First-principles data

InP was studied in r2SCAN meta-GGA, where its cell volume (Z = 4) equals 205.8 Å³ and its volume per atom equals 25.73 Å³.
Within GGA-PBEsol, tetragonal CaIn4Zn2 (#139) is found to have a cell volume of 319.7 Å³ and a number of formula units Z of 2.
Within DFT-LDA, rhombohedral Co2PCl (#160) (remark: doubtful: it relaxed to a cell whose proportions differ from the given one's by over 8%) is found to have a cell volume (hexagonal axes) of 179.7 Å³, a number of formula units Z of 3 and a volume per atom of 14.98 Å³.
Within GGA-PBEsol, antiperovskite Sr3PbO is found to have a cell volume (Z = 1) of 134.4 Å³.